First-principles data

Crystal	Symmetry	Case	Functional	Remark	Result
Cs2Pb2PaS6	C2/m	-	r2SCAN+rVV10	-	cell volume per atom 32.5 Å³ per atom
monoclinic GeSi2O6	C2/c	Si_Ge, growth conditions most conducive to defect formation	r2SCAN with HSE06 band edges	Its formation energy is below zero at every Fermi level, so either the crystal takes up this defect in bulk, or a competing phase that would limit it isn't listed	defect formation energy of the 0 charge state for EF at the valence band edge -0.36 eV